Computed values

| crystal | symmetry | theory | result |
|---|---|---|---|
| La2ThH6 (lanthanum thorium hydride) | I4/mmm | the Boltzmann equation for a metal (on r2SCAN's electron-phonon coupling, with PBEsol's spin-orbit correction) | electronic mean free path ℓ at T = 300 K from r²SCAN, with any spin–orbit coupling correction included 13.6 nm; phonon-limited electrical resistivity at 300 K 15.84 μΩ·cm; electrical resistivity of a square nanowire 8 nm wide at 300 K (r2SCAN, with any SOC correction) 31.0 μΩ·cm; electron transport relaxation time τ$_{tr}$ at 300 K (Drude model, r2SCAN, incl. any SOC correction) 23.7 fs; resistivity along the most resistive direction divided by that along the least resistive (r²SCAN, any spin-orbit correction included) 1.22; minimum over directions of the phonon-limited resistivity ρ at 300 K (r2SCAN, with SOC correction if any) 14.88 μΩ·cm |
| Zn3GaO4 | I-42m | phonons alone in r2SCAN, at 300 K | electronic mean free path ℓ at T = 300 K from r²SCAN, with any spin–orbit coupling correction included 14.9 nm; phonon-limited electrical resistivity at 300 K 18.56 μΩ·cm |
| LiSn$_2$Te$_3$ | Immm, No. 71 | the Boltzmann equation for a metal (on r2SCAN's electron-phonon coupling, with PBEsol's spin-orbit correction) | electronic mean free path ℓ at T = 300 K from r²SCAN, with any spin–orbit coupling correction included 3.5 nm; phonon-limited electrical resistivity at 300 K 82.03 μΩ·cm; electrical resistivity of a square nanowire 8 nm wide at 300 K (r2SCAN, with any SOC correction) 75.7 μΩ·cm; electron transport relaxation time τ$_{tr}$ at 300 K (Drude model, r2SCAN, incl. any SOC correction) 5.5 fs; resistivity along the most resistive direction divided by that along the least resistive (r²SCAN, any spin-orbit correction included) 2.26; minimum over directions of the phonon-limited resistivity ρ at 300 K (r2SCAN, with SOC correction if any) 59.40 μΩ·cm |
| CaZr$_2$Rh$_3$ | P4/mmm, No. 123 | phonons alone in r2SCAN, at 300 K | electronic mean free path ℓ at T = 300 K from r²SCAN, with any spin–orbit coupling correction included 10.5 nm; phonon-limited electrical resistivity at 300 K (r2SCAN, including any spin-orbit correction) 16.29 μΩ·cm |